Simulation summary

KCu4Se3 (P4/mmm), spin-orbit: if heavy; phonons alone in r2SCAN, at 300 K; resistivity due to phonon scattering at 300 K, calculated with the r2SCAN functional and any correction for spin-orbit interaction: 81.78 μΩ-cm; conduction-electron mean free path at 300 K calculated with r2SCAN plus any correction for spin-orbit interaction: 4.4 nm
Mo3Nb3Ge2 (#155), spin-orbit: if heavy; phonons alone in r2SCAN, at 300 K; resistivity due to phonon scattering at 300 K, calculated with the r2SCAN functional and any correction for spin-orbit interaction: 50.22 μΩ-cm; conduction-electron mean free path at 300 K calculated with r2SCAN plus any correction for spin-orbit interaction: 4.2 nm